We ran r²SCAN+rVV10 shifted to the HSE06 gap on CdLuRbSe3 (Cmcm) and found that its direct-transition absorption onset at α = 1 × 10⁴ cm⁻¹ is 3.13 eV, its calculated absorption onset energy minus bandgap is 0.12 eV, its direct-transition absorption onset at α = 10 × 10⁴ cm⁻¹ is 3.61 eV, its α_direct at λ = 589 nm is 0.00 per μm and its photovoltaic efficiency limit of a 0.5 μm film from direct optical transitions is 3.5 %.